[AM05] monoclinic Sn2CdNa6 [C2/m]: volume of the unit cell (18 atoms) = 521.0 Å³